First-principles data

r²SCAN gives a neutral magnesium vacancy in rhombohedral Mg₃Ga₂S₆ in R3, No. 146 (Mg-rich regime) an E_form of 4.74 eV. r²SCAN predicts that a neutral arsenic vacancy (site 3 of 5) in monoclinic Ga₂Al₆As₅Sb₃ in Cm, No. 8 (48-atom supercell, elemental reference states) has an E_form of 4.24 eV. PET-OMat-S+D3(BJ) (machine-learned potential) predicts that a neutral native mercury interstitial in monoclinic CdHg₃ZnS₅ in Cm, No. 8 (30-atom supercell, elemental reference states) has an E_form of 1.47 eV. PBEsol predicts that a neutral Cu vacancy in TiCu4ZnAl2 in P4/mmm (32-atom cell, from the pure elements) has an E_form of 0.88 eV. revTPSS gives a neutral tellurium vacancy in orthorhombic AuAsTe in Pnma, No. 62 (24-atom supercell, elemental reference states) (remark: doubtful: it includes the strain energy of another functional's geometry) an E_form of 1.27 eV. r²SCAN+U predicts that a neutral Ca vacancy in CaFeF5 in P21/c (Ca-rich) has an E_form of 13.64 eV. SCAN predicts that a neutral aluminum-on-sodium antisite in tetragonal NaAlSi in P4/nmm, No. 129 (24-atom supercell, elemental reference states) (remark: doubtful: it includes the strain energy of another functional's geometry) has an E_form of 1.66 eV. r²SCAN predicts that a neutral tungsten vacancy in hexagonal Pr₃WO₆(BO₃) in P6₃, No. 173 (W-rich regime) has an E_form of 14.18 eV. PBEsol gives a neutral Pt vacancy (next to 3 Al and 6 U) in UPtAl in P-62m (27-atom cell, from the pure elements) an E_form of 2.52 eV. r²SCAN predicts that a neutral tin vacancy in tetragonal distrontium stannate in P4₂/ncm, No. 138 (Sn-rich regime) has an E_form of 10.13 eV. HSE06 gives a neutral selenium vacancy (next to 4 Cd) in monoclinic Cd₄ZnS₃Se₂ in Cm, No. 8 (30-atom supercell, elemental reference states) (remark: doubtful: it includes the strain energy of another functional's geometry) an E_form of 2.82 eV. r²SCAN gives a neutral V vacancy in V4P3 in Cmcm (site 8f at 0 0.34 0.53, V-rich) an E_form of 2.01 eV. r²SCAN gives a neutral La vacancy in RbLaO2 in R-3m (La-rich) an E_form of 12.03 eV. PET-OMat-S (machine-learned potential) predicts that a neutral iridium vacancy in orthorhombic SrIrIn₆ in Pmma, No. 51 (32-atom supercell, elemental reference states) has an E_form of 0.92 eV. MS-PBEl predicts that a neutral silicon vacancy in tetragonal W₂Si in I4/mcm, No. 140 (24-atom host supercell, Si-rich regime) (remark: doubtful: it includes the strain energy of another functional's geometry) has an E_form of 2.05 eV. r²SCAN gives a neutral silicon vacancy in tetragonal CdZnSi₂As₄ in I-4, No. 82 (Wyckoff 2d, x = 0, y = 0.5, z = 0.75, silicon-rich growth conditions) (remark: ends as another defect, in which one As atom has moved into the empty site) an E_form of 2.23 eV. r²SCAN predicts that a neutral niobium vacancy in orthorhombic NbRh in Pmma, No. 51 (lattice site 2e, (x, y, z) = (0.25, 0, 0.05), at the Nb-rich chemical potential) has an E_form of 2.04 eV. r²SCAN+rVV10 predicts that a neutral H interstitial in PdPbF6 in R-3m (32-atom cell, from the pure elements) has an E_form of -0.21 eV. PET-OMAD-S (machine-learned potential) gives a neutral lanthanum vacancy in hexagonal La₂Cu₂GeSn in P-6m2, No. 187 (24-atom supercell, elemental reference states) an E_form of 2.98 eV. HSE06 predicts that a neutral tin vacancy (site 1 of 3) in monoclinic SnGeTe₂ in C2, No. 5 (36-atom supercell, elemental reference states) (remark: doubtful: it includes the strain energy of another functional's geometry) has an E_form of 1.03 eV. r²SCAN predicts that a neutral zinc vacancy in orthorhombic Ti₃PdZn₂ in Pmmm, No. 47 (Zn-rich regime) has an E_form of 2.23 eV. PBEsol gives a neutral molybdenum vacancy (next to 2 Ag, 1 Al, 10 Mo and 1 Pt) in monoclinic Mo₁₂PtAg₂Al in P2/m, No. 10 (32-atom supercell, elemental reference states) an E_form of 2.76 eV. r²SCAN+rVV10 predicts that a neutral Zn vacancy in Cs4ZnSe3 in P21/m (Zn-rich) has an E_form of 2.30 eV. r²SCAN+rVV10+SOC predicts that a neutral sulfur-on-selenium antisite (site 1 of 3) in monoclinic Sc₄SSe₅ in C2/m, No. 12 (30-atom supercell, elemental reference states) (remark: doubtful: it includes the strain energy of another functional's geometry) has an E_form of -0.42 eV. MACE-MPA-0 (machine-learned potential) gives a neutral sulfur-on-bismuth antisite in triclinic SrBiBS₄ in P-1, No. 2 (28-atom supercell, elemental reference states) an E_form of 1.74 eV. r²SCAN+rVV10 gives a neutral tellurium vacancy in tetragonal Pb₃SnTe₄ in P4/mmm, No. 123 (Wyckoff 1d, x = 0.5, y = 0.5, z = 0.5, tellurium-rich growth conditions) an E_form of 2.30 eV. PET-OMAD-S (machine-learned potential) predicts that a neutral selenium vacancy (site 3 of 3) in triclinic Ga₈Te₄Se₃S in P1, No. 1 (32-atom supercell, elemental reference states) (remark: doubtful: it includes the strain energy of another functional's geometry) has an E_form of 2.84 eV. r²SCAN gives a neutral lead vacancy in cubic LaPrMgPb in F-43m, No. 216 (Pb-rich regime) an E_form of 2.58 eV. PET-OMAD-S (machine-learned potential) gives a neutral hafnium vacancy (20-fold site) in monoclinic Hf₃Pd₂Al₇ in C2/m, No. 12 (36-atom supercell, elemental reference states) an E_form of 2.91 eV. r²SCAN predicts that a neutral magnesium-on-silicon antisite in monoclinic MgLaCu₂Si₂ in C2/m, No. 12 (24-atom supercell, elemental reference states) has an E_form of 1.45 eV. r²SCAN predicts that a neutral aluminum vacancy in tetragonal Co₄Ga₃Al in P4/mmm, No. 123 (Al-rich regime) (remark: ends as Co on Al's site beside a vacancy of Co) has an E_form of 2.36 eV. PET-OMAD-S (machine-learned potential) gives a neutral molybdenum vacancy (site 4 of 4) in cubic NbMo₁₅ in Pm-3m, No. 221 (32-atom host supercell, Nb-rich regime) an E_form of 3.00 eV.